Within r²SCAN+U, Sr2NiPaO6 (C2/m, #12) is found to have a mean Bader basin volume (Sr) of 16.5 Å³, a mean Bader basin volume (Ni) of 7.8 Å³, a mean Bader basin volume (Pa) of 15.0 Å³ and a mean Bader basin volume (O) of 13.4 Å³. MnNiSi2 (Cm, #8) was studied in r2SCAN, where its mean Bader basin volume (Mn) equals 10.6 Å³, its mean Bader basin volume (Ni) equals 11.3 Å³ and its mean Bader basin volume (Si) equals 11.2 Å³. Within r2SCAN, HfGa2Al (I4/mmm, #139) is found to have a mean Bader basin volume (Hf) of 15.8 Å³, a mean Bader basin volume (Ga) of 18.1 Å³ and a mean Bader basin volume (Al) of 14.8 Å³. Within r²SCAN+U+rVV10, FeH10C8O12 (P-1) is found to have a mean Bader basin volume (Fe) of 9.5 Å³, a mean Bader basin volume (H) of 1.5 Å³, a mean Bader basin volume (C) of 7.3 Å³ and a mean Bader basin volume (O) of 16.2 Å³. RaFeN3 (Cmcm, #63) was studied in r2SCAN, where its mean Bader basin volume (Ra) equals 27.8 Å³, its mean Bader basin volume (Fe) equals 10.1 Å³ and its mean Bader basin volume (N) equals 14.1 Å³. Within r2SCAN, ScCo3C (Pm-3m, #221) is found to have a mean Bader basin volume (Sc) of 9.8 Å³, a mean Bader basin volume (Co) of 12.5 Å³ and a mean Bader basin volume (C) of 8.8 Å³. Rh3In2Ga (Cmmm, #65) was studied in r2SCAN, where its mean Bader basin volume (Rh) equals 17.4 Å³, its mean Bader basin volume (In) equals 14.7 Å³ and its mean Bader basin volume (Ga) equals 11.6 Å³. HgOsBr6 (C2/c) was studied in r²SCAN+rVV10, where its mean Bader basin volume (Hg) equals 25.9 Å³, its mean Bader basin volume (Os) equals 15.3 Å³ and its mean Bader basin volume (Br) equals 33.4 Å³.